DFT results

rVV10 gives trigonal MoRe₂S₅Te (space group P3m1) a cell volume (Z = 1) of 175.9 Å³.
DFT (PBE) gives cubic CZr a unit cell volume of 103.9 Å³ and a number of atoms in the cell of 8.
TPSS predicts that rock salt InN (space group Fm3̄m) has a unit-cell volume (8 atoms) of 102.9 Å³.
PBE+D3(BJ) gives Cu2TeS2Se2 (space group Fmm2) a unit cell volume of 637.1 Å³ and a number of formula units Z of 4.
r2SCAN+rVV10 predicts that tetragonal H₆MgTh₂ (space group I4/mmm) has a conventional cell volume of 215.3 Å³ and a number of formula units Z of 2.
MACE-MPA-0 (machine-learned potential) predicts that hexagonal AsNb (space group P6̄m2) has a cell volume V (Z = 1) of 35.11 Å³.
vdW-DF gives tetragonal AlTa (space group P4/mmm) a unit-cell volume of 34.53 Å³ and a number of atoms in the cell of 2.
PET-OMat-S (machine-learned potential) predicts that monoclinic As₂Ga₅P₃ (space group Cm) has a volume of the conventional unit cell (20 atoms) of 439.9 Å³ and a volume per atom of 22.00 Å³.
r2SCAN meta-GGA gives Sr5Pd2Au (space group I4/mcm) a cell volume V (32 atoms) of 1022 Å³.
r2SCAN meta-GGA gives orthorhombic In₃N₂Zr₇ (space group Cmmm) a unit cell volume (Z = 2) of 457.7 Å³.
MACE-MPA-0 (machine-learned potential) predicts that La3YSc2O9 (space group P3m1) has a unit cell volume of 216.0 Å³ and a number of formula units Z of 1.
DFT (PBEsol) gives K2TiFCl4 (space group P4/mmm) a cell volume V (8 atoms) of 202.0 Å³.
DFT (PBEsol) gives rhombohedral Ga₂PdSr (space group R3̄m) a unit cell volume (hexagonal axes) of 264.7 Å³ and a number of formula units Z of 3.
DFT (PBEsol) predicts that tetragonal GaPd₅Y (space group P4/mmm) has a unit cell volume of 115.2 Å³ and a number of atoms in the cell of 7.
rev-vdW-DF2 predicts that triclinic HfSe₈Ta₂Ti (space group P1̄) has a unit-cell volume of 269.2 Å³ and a number of formula units Z of 1.
r2SCAN meta-GGA gives YRu2IrC (space group P4/mmm) a unit cell volume of 71.30 Å³ and a number of atoms in the cell of 5.
r2SCAN+rVV10 gives tetragonal Cl₁₂SrTa₂ (space group I4̄2d) a unit cell volume (Z = 4) of 1889 Å³.
PET-OMat-S+D3(BJ) (machine-learned potential) gives hexagonal BCl₃ (space group P6₃/m) a unit cell volume of 214.0 Å³ and a number of atoms in the cell of 8.
optB86b-vdW gives calcite-type FeBO3 (space group R-3c) a unit-cell volume (hexagonal axes, 30 atoms) of 268.8 Å³.
HSE06 hybrid DFT predicts that tetragonal In₂La₅N₂Y (space group I4/mmm) has a unit cell volume (Z = 2) of 525.2 Å³.
RPBE gives ZrTi2N2O (space group I4mm) a unit cell volume of 131.2 Å³ and a number of atoms in the cell of 12.
PET-OMAD-S+D3(BJ) (machine-learned potential) gives triclinic C₁₆H₃₀Si₂ (space group P1̄) a unit cell volume (Z = 1) of 414.1 Å³.
revPBE gives cubic Ba₂O₆TiZr (space group Fm3̄m) a unit cell volume of 571.5 Å³ and a number of atoms in the cell of 40.
GFN1-xTB (tight binding) gives tetragonal Pb₂SeTe (space group P4/mmm) a volume of the unit cell of 113.1 Å³ and a number of formula units Z of 1.